DFT results

Ti₄VFe (#12) | r2SCAN | states at the Fermi level: 0.81 per eV per atom